Q: What does HSE06 hybrid DFT give for a nearest-neighbor Al$_\text{Si}$–N$_\text{O}$ pair in hafnon (hafnium orthosilicate)?
A: The metastable E(1+/0) - E$_{VBM}$ is 1.68 eV, the metastable donor ionization energy (1+/0) is 5.57 eV, the metastable acceptor ionization energy (0/1-) is 2.11 eV and the metastable E$_{CBM}$ - E(0/1-) is 5.13 eV.

Task: estimate the HSE06 hybrid DFT result for a nearest-neighbor F$_\text{O}$–F$_\text{O}$ pair in corundum (aluminium oxide).
Answer: metastable E(1-/2-) - E$_{VBM}$ 7.68 eV and metastable E$_{CBM}$ - E(1-/2-) 0.43 eV

Q: What does HSE06 hybrid DFT give for a nearest-neighbor N$_\text{O}$–N$_\text{O}$ pair in anatase titania in I4$_{1}$/amd (remark: N_O–N_O(+6) may not be converged; a level of N_O–N_O may be missing)?
A: The metastable E(7+/6+) - E$_{VBM}$ is 0.37 eV, the metastable E$_{CBM}$ - E(7+/6+) is 3.27 eV, the metastable E(6+/5+) - E$_{VBM}$ is 2.16 eV and the metastable E$_{CBM}$ - E(6+/5+) is 1.49 eV.

Task: estimate the HSE06 hybrid DFT result for a nearest-neighbor F$_\text{i}$–H$_\text{i}$ pair in cubic calcium difluoride.
Answer: metastable acceptor ionization energy (0/1-) 7.86 eV, metastable E$_{CBM}$ - E(0/1-) 1.59 eV, metastable E(1-/2-) - E$_{VBM}$ 6.05 eV and metastable E$_{CBM}$ - E(1-/2-) 3.40 eV

Q: What does HSE06 hybrid DFT give for a nearest-neighbor Be$_\text{Ga}$–Zn$_\text{Ga}$ pair in wurtzite gallium(III) nitride (remark: the host may rearrange around Be_Ga–Zn_Ga(+1))?
A: The metastable E(1+/0) - E$_{VBM}$ is 0.60 eV and the metastable donor ionization energy (1+/0) is 2.60 eV.

Task: estimate the HSE06 hybrid DFT result for a nearest-neighbor V$_\text{O}$–H$_\text{i}$ pair in rutile germanium oxide in P4$_{2}$/mnm.
Answer: metastable E(3+/2+) - E$_{VBM}$ 2.50 eV and metastable E$_{CBM}$ - E(3+/2+) 1.24 eV

Task: estimate the r2SCAN meta-GGA result for a nearest-neighbor Si$_\text{Y}$–H$_\text{i}$ pair in cubic yttrium(III) oxide in Ia-3.
Answer: metastable E(2+/1+) - E$_{VBM}$ 3.82 eV, metastable E(1+/0) - E$_{VBM}$ 1.71 eV and metastable acceptor ionization energy (0/1-) 4.41 eV

Q: What does r2SCAN meta-GGA give for a nearest-neighbor W$_\text{Hf}$–V$_\text{Hf}$ pair in monoclinic hafnium dioxide in P2$_{1}$/c (remark: the host may rearrange around W_Hf–v_Hf(0); W_Hf–v_Hf can rearrange into a lower defect)?
A: The metastable acceptor ionization energy (0/1-) is 0.47 eV.

Q: What does HSE06 hybrid DFT give for a nearest-neighbor N$_\text{As}$–V$_\text{As}$ pair in cubic gallium(III) arsenide (remark: N_As–v_As can rearrange into a lower defect)?
A: The metastable E(3+/2+) - E$_{VBM}$ is 0.29 eV, the metastable E$_{CBM}$ - E(3+/2+) is 1.06 eV, the metastable E(1+/0) - E$_{VBM}$ is 0.83 eV, the metastable donor ionization energy (1+/0) is 0.52 eV, the metastable acceptor ionization energy (0/1-) is 0.69 eV and the metastable E$_{CBM}$ - E(0/1-) is 0.66 eV.

Q: What does HSE06 hybrid DFT give for a nearest-neighbor V$_\text{O}$–H$_\text{i}$ pair in rutile stannic oxide in P4$_{2}$/mnm?
A: The metastable E(3+/2+) - E$_{VBM}$ is 2.11 eV and the metastable E$_{CBM}$ - E(3+/2+) is 0.73 eV.